At the r²SCAN level, cubic MgNiRuIn [F-43m] shows a colour CIELAB (L*) of 78, a colour CIELAB (a*) of 1, a colour CIELAB (b*) of 4 and a colour CIELAB (C*) of 5.
According to r²SCAN, Zr3Au4Zn4 [Immm] has a colour CIELAB (L*) of 82, a colour CIELAB (a*) of -1, a colour CIELAB (b*) of 3 and a colour CIELAB (C*) of 3.